First-principles data

When UPO₅H [Cmce, no. 64] is calculated with r2SCAN+U, the energy above the convex hull is 0.0 meV atom⁻¹ and the calculated density is 5.83 g cm⁻³. We ran DFT (r2SCAN) on BaCa2Zn [Cmcm] and found that its energy above the convex hull is 42 meV atom⁻¹, its E_coh is 2.01 eV atom⁻¹ and its calculated density is 2.96 g cm⁻³. We ran r2SCAN+rVV10 on C₉H₁₄Br₂N₄ [P2₁/m, no. 11] and found that its energy above the convex hull is 217 meV atom⁻¹, its E_coh is 4.42 eV atom⁻¹ and its calculated density is 1.89 g cm⁻³. When K₇O₂I₂Br [I4/mmm, no. 139] is calculated with r2SCAN+rVV10, the energy above the convex hull is 5 meV atom⁻¹, the E_coh is 2.90 eV atom⁻¹, the calculated density is 2.87 g cm⁻³ and the energy of formation including the spin-orbit interaction is -1.521 eV atom⁻¹. When the copper scandium telluride CuScTe₂ [P4̄2₁m, no. 113] is calculated with r2SCAN+rVV10, the energy above the convex hull is 57 meV atom⁻¹, the E_coh is 4.21 eV atom⁻¹, the calculated density is 6.11 g cm⁻³ and the energy of formation including the spin-orbit interaction is -0.859 eV atom⁻¹. We ran r2SCAN+rVV10 on Rb3Pm2TmTe6 [C2/m] (remark: 4f levels left out) and found that its energy above the convex hull is 2 meV atom⁻¹ and its calculated density is 5.46 g cm⁻³. When the cesium potassium rhenium oxide Cs₄KReO₆ [C2/m, no. 12] is calculated with DFT (r2SCAN), the energy above the convex hull is 14 meV atom⁻¹, the E_coh is 4.11 eV atom⁻¹, the calculated density is 5.63 g cm⁻³ and the energy of formation including the spin-orbit interaction is -1.762 eV atom⁻¹. When Rb2PaI4Br2 [C2/m] is calculated with r2SCAN+rVV10, the energy above the convex hull is 6 meV atom⁻¹, the E_coh is 3.52 eV atom⁻¹, the calculated density is 4.73 g cm⁻³ and the energy of formation including the spin-orbit interaction is -1.587 eV atom⁻¹.